DFT results

Task: estimate the r2SCAN+U result for monoclinic Cu$_{2}$Ni$_{2}$O$_{5}$ (No. 12).
Answer: volume of the unit cell (Z = 2) 171.7 Å³

Q: What does optB88-vdW give for zinc-blende aluminum monophosphide (No. 216)?
A: The volume of the unit cell (Z = 4) is 169.8 Å³.

Task: estimate the PET-OMat-S (machine-learned potential) result for trigonal CoAl$_{4}$Cu$_{3}$ (No. 156).
Answer: volume of the unit cell 107.4 Å³ and number of formula units Z 1

Q: What does DFT-r2SCAN give for cubic CoIrP (No. 216)?
A: The volume of the unit cell is 153.1 Å³ and the number of formula units Z is 4.

Task: estimate the DFT-r2SCAN result for orthorhombic MnAu$_{2}$ (No. 63).
Answer: volume of the unit cell 202.0 Å³ and number of formula units Z 4

Q: What does DFT-r2SCAN give for adamite (Zn$_{2}$(AsO$_{4}$)(OH))?
A: The volume of the unit cell (36 atoms) is 428.0 Å³ and the volume per atom is 11.89 Å³.

Task: estimate the PET-OMat-S (machine-learned potential) result for Pb4GeSe3Te2 (R3m).
Answer: volume of the unit cell (hexagonal axes, Z = 3) 920.7 Å³

Task: estimate the DFT-PBE result for PdAgAuIn (P3m1).
Answer: volume of the unit cell (Z = 1) 74.27 Å³

Q: What does PET-MAD-S 1.6 (machine-learned potential) give for tetragonal YRh$_{4}$P$_{3}$ (No. 123)?
A: The volume of the unit cell is 119.6 Å³ and the number of formula units Z is 1.

Task: estimate the DFT-r2SCAN result for orthorhombic Ti$_{3}$PdO (No. 63).
Answer: volume of the unit cell (20 atoms) 272.6 Å³

Q: What does DFT-PBE give for orthorhombic YGe$_{3}$ (No. 63)?
A: The volume of the unit cell is 335.2 Å³ and the number of formula units Z is 4.

Q: What does DFT-r2SCAN give for tetragonal La$_{3}$Ni$_{4}$As$_{4}$O$_{2}$ (No. 139)?
A: The volume of the unit cell is 453.7 Å³ and the number of formula units Z is 2.